crystal & symmetry & case & method & remark & result \\
\hline
C$_6$H$_6$N$_2$O$_2$Te & P$\bar{1}$ & at a pressure of 1 GPa & rVV10 & doubtful & m$_h$* (harmonic average over directions) 1.927 m₀ \\
CrP$_5$O$_{15}$ & P2$_1$/m & - & r²SCAN+U+rVV10 & - & saturation magnetic polarisation J$_s$ 0.041 T \\
Y3Ni2Ag & P4/mmm & - & r2SCAN meta-GGA & - & average QTAIM charge of Y 1.52 e; average QTAIM charge of Ni -1.61 e; average QTAIM charge of Ag -1.32 e \\
LaMg$_9$Zn$_3$ & C2/m & - & r2SCAN meta-GGA & - & 11 component of the elastic stiffness tensor in Voigt notation 94.0 GPa; 12 component of the elastic stiffness tensor in Voigt notation 23.5 GPa; 13 component of the elastic stiffness tensor in Voigt notation 21.3 GPa; 22 component of the elastic stiffness tensor in Voigt notation 94.9 GPa; 23 component of the elastic stiffness tensor in Voigt notation 27.1 GPa; 33 component of the elastic stiffness tensor in Voigt notation 99.6 GPa \\